With DFT (LDA), we obtain for SnZn2HgS4 (P-42m) a conventional cell volume (Z = 1) of 183.9 Å³.
Calculations on InNYZr<sub>2</sub> (#123) with DFT (r2SCAN) yield a conventional cell volume of 97.60 Å³, a number of atoms in the cell of 5 and a volume per atom of 19.52 Å³.
With r²SCAN+rVV10, we obtain for BiCl<sub>4</sub>O<sub>4</sub>Y<sub>3</sub> (#160) a conventional cell volume (hexagonal axes) of 707.4 Å³ and a number of formula units Z of 3.
With DFT (r2SCAN), we obtain for Co<sub>5</sub>W (#65) a conventional cell volume (Z = 2) of 135.4 Å³ and a volume per atom of 11.29 Å³.
Calculations on MoPt<sub>2</sub>Ru<sub>4</sub>Ta (#139) with SevenNet-l3i5 (machine-learned potential) yield a conventional cell volume (16 atoms) of 240.6 Å³.
Calculations on C<sub>11</sub>H<sub>15</sub>NO<sub>3</sub> (#2) with r²SCAN+rVV10 yield a conventional cell volume of 495.6 Å³ and a number of formula units Z of 2.
Calculations on RuRhAs2 (Pmc21) with hybrid DFT (HSE06) yield a conventional cell volume of 120.6 Å³ and a number of atoms in the cell of 8.
With DFT (r2SCAN), we obtain for CoFe<sub>2</sub>Pt<sub>9</sub> (#123) a conventional cell volume (12 atoms) of 175.1 Å³.
Calculations on S<sub>4</sub>Sc<sub>2</sub>Zn thiospinel with r²SCAN+D3 yield a conventional cell volume of 1137 Å³ and a number of atoms in the cell of 56.
With DFT (PBEsol), we obtain for Au<sub>4</sub>BiIn (#146) a conventional cell volume (hexagonal axes, Z = 3) of 362.7 Å³ and a volume per atom of 20.15 Å³.
Calculations on NaCl-type HoS with DFT (r2SCAN) yield a conventional cell volume (Z = 4) of 168.1 Å³.
With SevenNet-l3i5 (machine-learned potential), we obtain for ScAlO3 (R32) a conventional cell volume (hexagonal axes, 30 atoms) of 310.2 Å³.
Calculations on Na<sub>6</sub>Te<sub>5</sub> (#44) with DFT (r2SCAN) yield a conventional cell volume of 704.2 Å³ and a number of formula units Z of 2.
Calculations on CrLiO<sub>4</sub>Rb (#159) with DFT (r2SCAN) yield a conventional cell volume of 228.9 Å³ and a number of atoms in the cell of 14.
With DFT (PBEsol), we obtain for GeMg<sub>2</sub>O<sub>4</sub> (#227) a conventional cell volume (56 atoms) of 565.7 Å³ and a volume per atom of 10.10 Å³.
Calculations on AsAu<sub>8</sub>Ba<sub>2</sub>Bi<sub>3</sub> (#6) with MACE-MPA-0 (machine-learned potential) (remark: doubtful: it relaxed to a cell whose proportions differ from the given one's by over 8%) yield a conventional cell volume of 370.7 Å³, a number of atoms in the cell of 14 and a volume per atom of 26.48 Å³.
Calculations on BaSr2Ti3O9 (Cmmm) with DFT (PBE) yield a conventional cell volume (30 atoms) of 378.1 Å³.
Calculations on HfLa<sub>2</sub>O<sub>5</sub> (#63) with PET-MAD-S 1.6 (machine-learned potential) yield a conventional cell volume of 559.3 Å³ and a number of atoms in the cell of 32.
Calculations on Co<sub>3</sub>P<sub>4</sub>Rh<sub>3</sub>Sc (#187) with DFT (PBE) yield a conventional cell volume (11 atoms) of 141.2 Å³ and a volume per atom of 12.84 Å³.
Calculations on orthorhombic InLaO<sub>3</sub> with rev-vdW-DF2 yield a conventional cell volume (Z = 4) of 283.4 Å³.
Calculations on K<sub>2</sub>N<sub>6</sub>NiO<sub>12</sub>Sr (#202) with DFT (PBEsol) yield a conventional cell volume (Z = 4) of 1124 Å³.
With PET-OMat-S (machine-learned potential), we obtain for Pb<sub>3</sub>Zn (#225) a conventional cell volume (Z = 4) of 463.6 Å³.
With DFT (LDA), we obtain for Ge<sub>2</sub>MoRu<sub>3</sub> (#123) a conventional cell volume (Z = 1) of 81.43 Å³ and a volume per atom of 13.57 Å³.
With DFT (PBEsol), we obtain for KLi5H4At2 (C222) a conventional cell volume of 402.5 Å³ and a number of formula units Z of 2.